[r²SCAN+U] tetragonal FeNaF6 (#102): electron eff. mass (ab plane) = 7.5 m_0
[r2SCAN] InP, Se–vacancy defect pair (Se_{P}–V_{In}) (remark: Se_P–v_In(+1) can rearrange into a lower defect; Se_P–v_In can rearrange into a lower defect): (1+/0) level relative to the valence band maximum = -0.13 eV
[r²SCAN+rVV10 with HSE06 band edges] Cu2CdGeTe3S (Cm), Co on Cu's site (remark: further charges may be stable): (1+/0) level relative to the valence band maximum = 0.38 eV, (1+/0) level's depth below the conduction band minimum = 0.38 eV
[LAK] hexagonal Ti2S (#194): DOS within ~0.2 eV of EF = 0.709 states/eV per atom
[HSE06 + SOC] triclinic SnZnCu2Se3S (#1), conduction electrons: S (600 K, doping 1e+18 cm⁻³) = -322 μV K⁻¹, S (600 K, doping 1e+19 cm⁻³) = -150 μV K⁻¹, S (600 K, doping 1e+20 cm⁻³) = -87 μV K⁻¹
[r2SCAN] WMo (P4/nmm), (001) surface, ending in half a plane of Mo over WMo: directionally averaged tensile surface stress = 4.6 N/m
[r²SCAN and r²SCAN+rVV10] triclinic Au2BaGeSe3S (#1) (remark: signs depend on the cell's orientation): electronic contribution to the Pockels coefficient r21 = 2.39 pm/V, electronic contribution to the Pockels coefficient r31 = -2.14 pm/V, electronic contribution to the Pockels coefficient r62 = 2.04 pm/V, electronic contribution to the Pockels coefficient r53 = -1.73 pm/V, electronic contribution to the Pockels coefficient r12 = 0.79 pm/V, electronic contribution to the Pockels coefficient r61 = 0.97 pm/V
[r2SCAN] Ni6Sn2Si (P-62m), 119Sn Mössbauer spectrum: δ(Sn) relative to CaSnO3 or SnO2 = 1.54 mm/s, quadrupolar splitting for Sn = -1.06 mm/s, EFG Vzz (Sn) = 12.8 ×10²¹ V/m², Sn quadrupolar asymmetry parameter ηQ = 0.00
[r2SCAN] orthorhombic CuZrHfGe4 (#63): C_abs/V of a small sphere in water (400–700 nm) = 11 μm²/μm³, C_abs/V of a small sphere in water (700–1350 nm) = 4.0 μm²/μm³
[r²SCAN+U] rhombohedral MnCrTiP3O12 (#161): fully spin-polarised energy range at the top of the valence band = 0.33 eV, CBM offset between the two spin channels = 0.01 eV
[r2SCAN] BaSn (I41/amd): number of 5p electrons per barium atom in filled states = 6.0, barium 5p band centre (filled states only, Fermi level at zero) = -14.29 eV, number of 5s electrons per tin atom in filled states = 1.6, tin 5s band centre (filled states only, Fermi level at zero) = -7.10 eV, number of 5p electrons per tin atom in filled states = 3.5, tin 5p band centre (filled states only, Fermi level at zero) = -1.78 eV
[r2SCAN] YMn2Si2 (I4/mmm): nearest-neighbour Mn–Si distance = 2.38 angstrom, nearest-neighbour Y–Si distance = 3.01 angstrom
[r²SCAN+rVV10] monoclinic BiInCa2Sb (#11): bulk elastic modulus = 43 GPa
[MACE-MPA-0 (machine-learned potential)] orthorhombic TaScO4 (#65): ΔHf = -3.33 eV/atom
[r²SCAN+rVV10] Sr3GaP3 (Cmce): elastic modulus c11 = 96.2 GPa, elastic modulus c12 = 32.9 GPa, elastic modulus c13 = 25.1 GPa, elastic modulus c22 = 90.7 GPa, elastic modulus c23 = 34.5 GPa, elastic modulus c33 = 107 GPa
[r2SCAN] orthorhombic Al3Ir2NiTiSc2 (#38): Fermi-level density of states = 0.49 per eV per atom
[r²SCAN+rVV10] trigonal Ir5RuLa2 (#164): volume per atom = 18.2 Å^3/atom
[HSE06] monoclinic PmPrTl2S4 (#10) (remark: 4f levels left out): calculated Eg = 2.11 eV
[r²SCAN+rVV10 with HSE06 band edges] Cu2CdGeTe4 (I-42m), Cu on Cd's site: (0/1−) level relative to the valence band maximum = 0.04 eV, (0/1−) level's depth below the conduction band minimum = 0.65 eV
[r²SCAN with HSE06 band edges] monoclinic BeLiN (#14), Co-for-Li substitution, in the growth that favours it most: formation energy at the VBM for charge state +3 = 0.02 eV, formation energy at the VBM for charge state +2 = -0.68 eV, formation energy at the VBM for charge state +1 = -0.20 eV, formation energy at the VBM for charge state 0 = 1.89 eV, formation energy at the VBM for charge state -1 = 5.58 eV, formation energy at the VBM for charge state -2 = 10.04 eV
[r²SCAN with HSE06 band edges] tetragonal SnCd2SiP4 (#82), As-for-Si substitution: (1+/0) level relative to the valence band maximum = 1.36 eV, (1+/0) level's depth below the conduction band minimum = 0.59 eV, (0/1−) level relative to the valence band maximum = 1.71 eV, (0/1−) level's depth below the conduction band minimum = 0.24 eV
[r2SCAN] tetragonal Ga5FeSc (#123): minimum optical phonon frequency ω_min at the Γ point (imaginary modes negative) = 96.31 cm-1
[r²SCAN with HSE06's shift] amorphous germanium-antimony-tellurium-selenium (7 at.% Ge, 18 at.% Sb, 25 at.% Te and 50 at.% Se) (remark: a learned potential made the glass): n(1550 nm) = 3.469
[r2SCAN] LaY(AsO4)2 (I-4): conduction-band density-of-states effective mass = 0.63 m_0, effective density of states for electrons at room temperature = 1.2e+19 cm^-3, energy separation to the next conduction band = 0.96 eV, hole effective mass mp* = 4.2 m_0, m*_DOS,h = 6.9 m_0, valence band effective density of states Nv at room temperature = 4.6e+20 cm^-3